compound  space group  functional  remark  result
rhombohedral Zr₃N₂  R3̄c  DFT-r2SCAN  -  volume of the unit cell (hexagonal axes) 433.8 Å³; number of formula units Z 6
tetragonal HfRuRh₂B  P4/mmm  OFR2  -  conventional cell volume 67.80 Å³; number of atoms in the cell 5; volume per atom 13.56 Å³
tetragonal Mn₃Fe₃Ga₂  P4̄m2  DFT-r2SCAN  -  unit cell volume 104.5 Å³; number of atoms in the cell 8
ZrFe2Cu  R3m  DFT-r2SCAN  -  unit cell volume (hexagonal axes, 36 atoms) 508.7 Å³
U2ReC2  I4/mmm  DFT-r2SCAN  -  volume of the conventional unit cell (10 atoms) 150.0 Å³
L10 NiFe  -  EAM (force field)  -  unit cell volume 20.63 Å³; number of formula units Z 1
Zr4RhCu  Cmmm  PET-MAD-S 1.6 (machine-learned potential)  -  cell volume 231.6 Å³; number of atoms in the cell 12
monoclinic Mg₂GeSiN₄  P2₁  MACE-MPA-0 (machine-learned potential)  -  cell volume 184.3 Å³; number of atoms in the cell 16
orthorhombic TiWN₂  Pmmn  PET-OMat-S (machine-learned potential)  -  unit-cell volume (Z = 2) 79.06 Å³
monoclinic Pt₂GeSi  P2₁/m  PET-OMat-S (machine-learned potential)  -  unit cell volume 128.8 Å³; number of formula units Z 2
orthorhombic As₄Se₃S₃  Pmc2₁  r²SCAN+rVV10  -  cell volume (20 atoms) 462.2 Å³
Ba4SbTe2Cl  I4/mmm  DFT (LDA)  -  unit cell volume (16 atoms) 625.5 Å³
Ta2NbN3  P-62c  PET-OMat-S (machine-learned potential)  -  volume of the unit cell (12 atoms) 139.7 Å³
monoclinic Ti₂Pd₃Au₄  C2/m  DFT-r2SCAN  -  volume of the unit cell 287.2 Å³; number of atoms in the cell 18
tetragonal RbCu₂F₇  P4/nbm  DFT-r2SCAN  -  volume of the conventional unit cell 270.6 Å³; number of formula units Z 2
tetragonal Hg₂SnSiAs₄  I4̄2m  AM05  -  unit cell volume 419.8 Å³; number of formula units Z 2; volume per atom 26.24 Å³
hexagonal Sc₂InC  P6₃/mmc  DFT-r2SCAN  -  unit-cell volume (8 atoms) 148.5 Å³
monoclinic Sc₃Zn₄Al₂  C2/m  DFT-r2SCAN  -  volume of the unit cell 316.1 Å³; number of formula units Z 2
cubic Cu₃MgScSe₄  P4̄3m  DFT-r2SCAN  -  conventional cell volume (9 atoms) 196.7 Å³; volume per atom 21.86 Å³
cubic CuTa  Pm3̄m  PET-OMat-S (machine-learned potential)  -  volume of the unit cell 30.22 Å³; number of atoms in the cell 2
rhombohedral Cs₂HfCl₃I₃  R3m  SevenNet-l3i5+D3(BJ) (machine-learned potential)  -  unit-cell volume (hexagonal axes) 1049 Å³; number of formula units Z 3; volume per atom 38.86 Å³
GeBiSb3Te7  P3m1  DFT (LDA)  -  conventional cell volume (12 atoms) 358.6 Å³
tetragonal Zn₂TiO₄  P4₃22  DFT-PBEsol  -  unit cell volume 301.3 Å³; number of formula units Z 4; volume per atom 10.76 Å³
trigonal MgZn₅Se₂Te₄  P3m1  DFT-HSE06  -  volume of the conventional unit cell 332.5 Å³; number of atoms in the cell 12
hexagonal ScZnGa  P6₃mc  DFT-r2SCAN  -  cell volume 104.2 Å³; number of formula units Z 2
monoclinic SrMgZn₂Si₂  C2/m  DFT-r2SCAN  -  volume of the unit cell (12 atoms) 242.2 Å³
Mg2SiO4  Imma  DFT-HSE06  -  volume of the conventional unit cell (Z = 12) 815.6 Å³; volume per atom 9.710 Å³
monoclinic Pd₂AgAu  P2/m  DFT-PBEsol  -  unit cell volume 62.41 Å³; number of formula units Z 1
rhombohedral TlCo₂CrCl₈  R3̄  r²SCAN+U+rVV10  -  cell volume (hexagonal axes) 842.8 Å³; number of atoms in the cell 36; volume per atom 23.41 Å³
tetragonal SnGeO₂  P4mm  DFT (LDA)  -  unit-cell volume 58.52 Å³; number of atoms in the cell 4
C18H10BF2N3  P-1  r²SCAN+rVV10  -  unit cell volume (Z = 2) 650.8 Å³
cubic TaFe₄Au  F4̄3m  DFT-HSE06  doubtful  unit-cell volume (Z = 4) 335.4 Å³; volume per atom 13.98 Å³